First-principles data

Bi<sub>2</sub>Ca<sub>4</sub>AsPO<sub>12</sub> in Cm | OFR2 | conventional cell volume 568.4 Å³ | number of atoms in the cell 40